DFT results

Calculations on KBiF4 (I41/amd) with r2SCAN yield a conventional cell volume of 389.1 Å³, a number of formula units Z of 4 and a volume per atom of 16.21 Å³.

With PBEsol, we obtain for rock-salt ZnO a conventional cell volume of 78.08 Å³ and a number of atoms in the cell of 8.

Calculations on LiMgAu (P3m1) with r2SCAN yield a conventional cell volume (6 atoms) of 100.6 Å³.

Calculations on Ta3Cr4 (I4/mmm) with PBEsol yield a conventional cell volume of 194.8 Å³ and a number of formula units Z of 2.

With PET-OMat-S (machine-learned potential), we obtain for La₂NiGeO₆ (P4/mmm) a conventional cell volume of 118.8 Å³ and a number of atoms in the cell of 10.

With PBE, we obtain for In₅N₂Sb₃ (I4̄m2) a conventional cell volume of 537.4 Å³ and a number of atoms in the cell of 20.

Calculations on CaScLiS₃ (C2/m) with r²SCAN+rVV10 yield a conventional cell volume of 461.2 Å³ and a number of formula units Z of 4.

With r2SCAN, we obtain for Heusler Ni₂HfGa a conventional cell volume (Z = 4) of 218.6 Å³.

With MACE-MPA-0 (machine-learned potential), we obtain for Bi₁₂HfO₂₀ (I23) a conventional cell volume (Z = 2) of 1125 Å³.

Calculations on Nb₃Co₈ (C2/m) with PBE yield a conventional cell volume of 274.1 Å³ and a number of formula units Z of 2.

Calculations on AcNpPO₂ (Cmcm) with r2SCAN yield a conventional cell volume (20 atoms) of 386.6 Å³.

Calculations on Ni₃C (P6₃22) with r2SCAN yield a conventional cell volume (Z = 2) of 76.42 Å³.

With r2SCAN, we obtain for TaNi₇As₂ (I4/mmm) a conventional cell volume (Z = 2) of 255.9 Å³.

With PBE, we obtain for PdPt₂Te₃ (Cmc2₁) a conventional cell volume of 537.7 Å³ and a number of atoms in the cell of 24.

Calculations on V4AlSe8 (F-43m) with PET-OMat-S (machine-learned potential) yield a conventional cell volume (52 atoms) of 1068 Å³ and a volume per atom of 20.53 Å³.

Calculations on Tl₂BaLa₂O₇ (P4₂/mnm) with r2SCAN yield a conventional cell volume of 786.2 Å³, a number of formula units Z of 4 and a volume per atom of 16.38 Å³.

Calculations on MgZn₂S₃ (Immm) with LDA yield a conventional cell volume (12 atoms) of 192.8 Å³.

With vdW-DF3-opt2, we obtain for CaN₂ (R3̄m) a conventional cell volume (hexagonal axes) of 131.0 Å³, a number of formula units Z of 3 and a volume per atom of 14.56 Å³.

Calculations on NaLi₂Ce₃S₆ (C2/m) with PBEsol yield a conventional cell volume (Z = 2) of 525.3 Å³.

Calculations on SrPtPb6 (P4/mmm) with MACE-MPA-0 (machine-learned potential) yield a conventional cell volume of 259.7 Å³, a number of atoms in the cell of 8 and a volume per atom of 32.46 Å³.

Calculations on Zn3HgSn8 (Pm-3m) with vdW-DF3-opt1 yield a conventional cell volume of 305.6 Å³ and a number of atoms in the cell of 12.

Calculations on BaRuIrAs₂ (I4̄m2) with r2SCAN yield a conventional cell volume of 215.9 Å³ and a number of formula units Z of 2.

Calculations on ordered In₀.₅Ga₀.₅S (P6₃mc) with PBE+D3(BJ) yield a conventional cell volume of 190.8 Å³ and a number of atoms in the cell of 8.

With SCAN, we obtain for TiMoAu (P4/nmm) a conventional cell volume (Z = 2) of 95.85 Å³.